Simulation summary

r2SCAN gives the (102) surface plane of ErZnAsO (P4/nmm) (top layer ZnO, then As, from the bulk band edges) (remark: 4f levels left out) a surface ionization potential (IP) of 4.27 eV.
r2SCAN gives the (010) surface plane of BiInS2 (Cmcm) a surface ionization potential (IP) of 4.76 eV.
HSE06 predicts that the (100) surface plane of dibismuth tetroxide (C2/c) (top layer a half-occupied layer of Bi, then O, from the bulk band edges) has a surface ionization potential (IP) of 6.23 eV.
PBEsol gives the (110) surface plane of ScCuSnSe2Te (Cmcm) (11.3 Å thick film) a surface ionization potential (IP) of 5.08 eV.
HSE06 predicts that the (-111) surface plane of Cs4MnAs2S8 (P-1) (top layer S, then 2 Cs, from the bulk band edges) has a surface ionization potential (IP) of 5.04 eV.
HISS gives a sheet of SnAu2F8 (P-1) (2 layers) a surface ionization potential (IP) of 10.83 eV.
rVV10 predicts that a sheet of TiPtSe4 (C2/m) (1-layer-thick film) has a surface ionization potential (IP) of 5.46 eV.
HSE06 predicts that the (010) surface of La5Gd3O12 (P1) (ending in LaO2 over La2O2, from the bulk band edges) has a surface ionization potential (IP) of 5.20 eV.
r2SCAN+U predicts that the (100) surface of SrFe(AsO4)2 (C2/m) (ending in O over O and As, from the bulk band edges) has a surface ionization potential (IP) of 8.11 eV.
r2SCAN+rVV10 predicts that the (010) surface of Rb2PtAs2 (Cmcm) (ending in Rb over 2 As, from the bulk band edges) (remark: The ionisation energy lies outside the usual range, so it may be wrong) has a surface ionization potential (IP) of 1.44 eV.
r2SCAN+rVV10 gives the (11-1) surface plane of Li3BiZn2O6 (C2/m) a surface ionization potential (IP) of 6.49 eV.
HSE06 predicts that the (103) surface plane of zirconium monosulfide (I41md) (top layer S, then ZrS, from the bulk band edges) has a surface ionization potential (IP) of 3.84 eV.
r2SCAN predicts that the (210) surface of MgZn3S4 (P-43m) (ending in Mg (out of MgZn) over half a plane of S, half a plane of Zn and 2 S, from the bulk band edges) has a surface ionization potential (IP) of 6.37 eV.
r2SCAN+rVV10 gives the (001) surface plane of Ag2InAlTe4 (I-4) (top layer a half-occupied layer of AgIn, then 2 Te, from the bulk band edges) a surface ionization potential (IP) of 5.62 eV.
r2SCAN+rVV10 gives the (20-1) surface of Ba2Bi2O2S3 (C2/m) (ending in S over Bi, from the bulk band edges) a surface ionization potential (IP) of 5.03 eV.
SCAN predicts that the (10-10) surface plane of GaAl2N3 (P31m) (14.1 Å thick film) has a surface ionization potential (IP) of 6.07 eV.